Simulation summary

Task: estimate the r2SCAN+rVV10 result for K2UI8 in No. 12.
Answer: electric field gradient Vzz at K 0.99 ×10²¹ V/m², ηQ(K) 0.18, size of the K NMR quadrupolar coupling CQ 1.45 MHz and highest K NQR frequency 0.728 MHz

Q: What does r2SCAN+U give for kagome-staircase Ni3V2O8?
A: The thermal pressure slope ∂Pth/∂T along a at 300 K is 3.2 MPa/K, the ∂Pb/∂T at constant strain at 300 K is 2.8 MPa/K and the temperature derivative of thermal pressure in the c direction at 300 K is 2.8 MPa/K.